Computed values

1. Ag3AsSe4 (Pmn21), Ag_i center, under the most favorable growth conditions for the defect: r2SCAN+rVV10 with HSE06 band edges (remark: further charges may be stable) E_form (E_F at midgap) 0.28 eV
2. Cr3MnRh4 (I4/mmm): r2SCAN net magnetic moment μ 0.00 μB/atom
3. Cs4KPb3F12 (Im-3m): r2SCAN V/N 21.9 Å³/atom
4. LiCa4B3N6(100) surface (Im-3m): r2SCAN (remark: may be polar) E_surf 1.73 J/m^2
5. InAl2Ga2Sb5 (Cc): PET-OMat-S (machine-learned potential) compression modulus 43 GPa
6. MgPt6Sb (Fm-3m), 121Sb Mössbauer spectrum: r2SCAN isomer shift (IS) at the Sb site relative to InSb 1.21 mm/s, quadrupole coupling eQV_zz at the Sb site 0.00 mm/s
7. Sr4GaSi3 (Pmm2): r2SCAN resistivity ρ at 300 K 44.0 micro-ohm cm
8. Pb4Te2SeS (P2/m): HSE06 calculated band gap 0.91 eV
9. La4Ga2Si5 (P2/m): r2SCAN compression modulus 74 GPa
10. SrMg4Cu2 (P42/mnm): r2SCAN interband imaginary permittivity ε″ at 3 eV 5.2, interband imaginary permittivity ε″ at 5 eV 1.8
11. V4AuC2As (P-6m2): r2SCAN calculated band gap 0.00 eV
12. LuSeAt (Pmmn): r2SCAN shifted to the HSE06 gap+SOC a-axis refractive index at 589 nm 2.79, refractive index n along [010] at λ = 589 nm 2.61, n_c(589 nm) 2.54
13. MgSc2In (Pmmm), (110) surface, 7.7 Å film: r2SCAN+SOC electron work function 3.98 eV
14. Th2Hg3Sn3 (Pmmm): r2SCAN plasma energy 5.02 eV, rms band velocity at the Fermi level 6.98 ×10⁵ m/s, figure of merit ρ_0λ 14.8 ×10⁻¹⁶ Ω m², smallest intraband plasma frequency 4.81 eV, max. plasma freq. 5.27 eV, ρλ product along the best axis 13.7 ×10⁻¹⁶ Ω m²
15. Hf2Ni(101) surface (I4/mcm), slab thickness = 10.0 Å: r2SCAN E_surf 2.04 J/m^2
16. AgInO(SeO4) (C2/c): r2SCAN electron density-of-states effective mass 0.35 m0, CB effective density of states at 300 K 5.1e+18 cm⁻³, spacing of the two lowest CBs 2.06 eV, m_h* 4.1 m0, valence-band density-of-states effective mass 3.8 m0, effective density of states in the valence band at 300 K 1.9e+20 cm⁻³
17. zinc monoselenide, In_Zn–Vac_Se center: HSE06 (remark: shallow levels aren't counted) max. stable charge state 3 e, minimum stable charge -1 e
18. NpFeCoP2 (I-4m2): r2SCAN DOS at E_F with SOC 0.36 per eV per atom
19. HgBe2Te3 (Fdd2): r2SCAN density ρ 6.34 g cm⁻³, formation energy ΔE_cp relative to the most competing phases 34 meV per atom, energy of cohesion 2.82 eV atom⁻¹
20. germanium disulphide (Fdd2), +0.8% [010] uniaxial strain: PET-OMAD-S (machine-learned potential) lowest zone-center optical phonon frequency (negative if imaginary) 38.98 cm-1
21. La4S2TeSeH4 (C2/m), under biaxial strain of -0.75% in the (010) plane: MGGAC calculated band gap 2.59 eV
22. Cs3Bi7Se12 (Cm): r2SCAN+rVV10 average Cs Bader charge 0.80 e, average Bi Bader charge 1.14 e, average Se Bader charge -0.86 e
23. K2InVBr6 (P-1): r2SCAN+U+rVV10 E_above_hull 122 meV per atom, density ρ 3.74 g cm⁻³
24. La3SnC2 (I4/mmm): PBEsol V/N 23.8 Å³/atom
25. CaAg2GeSe4 (Pmn21): HSE06 calculated E_g^dir 1.89 eV, bandgap calculated with spin–orbit coupling (SOC) 1.86 eV
26. Sb2GaN2As (P3m1): HSEsol calculated band gap 0.72 eV
27. TbWB4 (Pbam), evaluated at temperature T = 300 K: r2SCAN 50% quantile of the κ_L-weighted phonon frequency distribution for a 100 nm grain size 111 cm-1, 90% quantile of the κ_L-weighted phonon frequency distribution for a 100 nm grain size 185 cm-1
28. UPtIn (P-62m): r2SCAN N(E) within ~0.2 eV of E_F 1.141 states/eV per atom, spin polarization P close to the Fermi level 62.05 %, largest single-site spin moment (m_max) 2.374 μB
29. UCoAs2 (P4/nmm), N_i× center, 32-atom host supercell: PBEsol (remark: doubtful) N(E) within ~0.4 eV of E_F 1.537 states/eV per atom, total spin magnetic moment of the cell 14.7 μB
30. CaInGaF6 (P312): r2SCAN ΔE_f -3.06 eV atom⁻¹
31. TaPd5Cu2 (I4/mmm): r2SCAN spectral width of the hyperbolic regime 0.00 eV, interband ε_2 averaged over 800–2500 nm 35
32. InGaSe2Te2 (P1): HSE06 electron effective mass m* 0.24 m0